Sr6S5 [C2/m, No. 12] | r2SCAN+rVV10 | electron count per formula unit in the interstitial region: 0.90
Nd4MgRu [F-43m] | r2SCAN meta-GGA | electron count per formula unit in the interstitial region: 0.03
Ca6Mg2O [Fm-3m, No. 225] | r2SCAN meta-GGA | electron count per formula unit in the interstitial region: 0.85